[MEAM (force field)] Ni (Fm-3m): cell volume V (4 atoms) = 43.67 Å³, volume per atom = 10.92 Å³